First-principles data

* C8H10FN3O5 (space group P21, #4): r2SCAN+rVV10 unit cell volume 472.5 Å³, number of atoms in the cell 54
* MgZnP2C2 (space group Pmm2, #25): GGA-PBEsol conventional cell volume 98.36 Å³, number of formula units Z 1
* SrICl3 (space group R3m, #160): r2SCAN+rVV10 cell volume (hexagonal axes, Z = 3) 554.0 Å³
* Mg4TiN4 (space group P-43m, #215): GGA-PBE unit cell volume (Z = 1) 116.1 Å³, volume per atom 12.90 Å³
* HgCdS2 (space group I-42d): r2SCAN+rVV10 unit cell volume 405.0 Å³, number of formula units Z 4
* SrGaSi (space group I41md, #109): GGA-PBEsol unit cell volume 274.6 Å³, number of atoms in the cell 12
* VMoCo3Ni (space group C2, #5): PET-OMat-S (machine-learned potential) unit cell volume 141.1 Å³, number of atoms in the cell 12
* δ-molybdenum mononitride (space group P63mc, #186): HSE06 hybrid DFT unit cell volume 157.3 Å³, number of formula units Z 8
* MgPtIn (space group F-43m): GGA-PBEsol volume of the unit cell 249.3 Å³, number of atoms in the cell 12
* NiFeTe (space group P-3m1, #164): r2SCAN+rVV10 unit-cell volume 106.6 Å³, number of formula units Z 2
* Ba2NdRuO6 (space group C2/m, #12): r2SCAN meta-GGA unit-cell volume (20 atoms) 307.6 Å³
* Ni2Ir (space group Cmcm, #63): GGA-PBEsol unit-cell volume (12 atoms) 139.7 Å³
* BaCaSe2 (space group P63/mmc, #194): r2SCAN+rVV10 unit-cell volume 243.1 Å³, number of formula units Z 2, volume per atom 30.39 Å³
* cadmium germanium phosphide chalcopyrite: MS-PBEl volume of the unit cell (Z = 4) 363.6 Å³
* Ca2CoC4 (space group Ibam, #72): r2SCAN meta-GGA cell volume (28 atoms) 388.4 Å³
* Ti3Mo3C2N4 (space group P3m1, #156): DFT-LDA unit-cell volume (12 atoms) 115.9 Å³
* Sr2Cu2IrO5 (space group P-1, #2): r2SCAN meta-GGA cell volume V (Z = 2) 273.8 Å³, volume per atom 13.69 Å³
* RbAcSeTe (space group R3m): optB88-vdW volume of the conventional unit cell (hexagonal axes) 474.0 Å³, number of formula units Z 3
* Ta4Pd5Pt (space group Cmmm, #65): r2SCAN+rVV10 unit cell volume 313.9 Å³, number of formula units Z 2
* CmFe2AsN (space group Cmcm, #63): r2SCAN meta-GGA unit cell volume (20 atoms) 294.0 Å³, volume per atom 14.70 Å³
* La4As2TeS (space group Imma, #74): PET-OMAD-S (machine-learned potential) unit cell volume 920.7 Å³, number of formula units Z 4
* LuBiO3 (space group Pnma, #62): r2SCAN+rVV10 unit cell volume (Z = 4) 304.8 Å³
* PbAu7TcSb7F48 (space group P-1, #2): r2SCAN+rVV10 conventional cell volume 941.4 Å³, number of formula units Z 1
* YNiAl2Si (space group Cmmm, #65): r2SCAN meta-GGA unit cell volume 355.4 Å³, number of atoms in the cell 20, volume per atom 17.77 Å³